Calculated properties

- Mg3PtPd (space group Cmcm): PET-MAD-S 1.6 (machine-learned potential) volume 16.7 Å³/atom
- Sc4MgSi2 (space group Pbcm): r2SCAN meta-GGA volume 20.8 Å³/atom